r2SCAN meta-GGA gives Ba₂TbReO₆ in Fm3̄m, No. 225 a magnitude of the Re spin magnetic moment with spin-orbit coupling, excluding 4f moments of 0.85 μ_B.